We ran PBEsol on Cs2SSb2SeTe2 (P1, #1) and found that its cell volume is 324.9 Å³, its number of formula units Z is 1 and its volume per atom is 40.62 Å³.

When Be3CdS4 (P-43m, #215) is calculated with PET-MAD-S 1.6 (machine-learned potential), the cell volume (Z = 1) is 135.6 Å³.

When Ag2GeMgTe4 (I-42m, #121) is calculated with r2SCAN+rVV10, the cell volume (16 atoms) is 503.4 Å³.

When B6CrTa4Zr (P2/m, #10) is calculated with r2SCAN+rVV10, the cell volume (Z = 1) is 142.0 Å³.

When Ag2In (Amm2) is calculated with vdW-DF, the cell volume (12 atoms) is 260.1 Å³ and the volume per atom is 21.67 Å³.

When theta-Al2O3 (C2/m, #12) is calculated with PBE, the cell volume is 194.0 Å³ and the number of formula units Z is 4.

We ran r2SCAN on BaPtSi (P213, #198) and found that its cell volume (Z = 4) is 297.7 Å³.

When BaIr2Ni (R-3m, #166) is calculated with HSE06, the cell volume (hexagonal axes) is 272.5 Å³ and the number of atoms in the cell is 12.

When Ag2O12Te4W (C2/c, #15) is calculated with r2SCAN, the cell volume (76 atoms) is 1124 Å³.

When Ag6SrY5 (Cmmm, #65) is calculated with r2SCAN, the cell volume is 589.7 Å³, the number of atoms in the cell is 24 and the volume per atom is 24.57 Å³.

We ran PBE on B2FeNi (Amm2, #38) and found that its cell volume is 64.40 Å³ and its number of formula units Z is 2.

We ran r2SCAN on Co2InY (Pmma, #51) and found that its cell volume (8 atoms) is 145.2 Å³.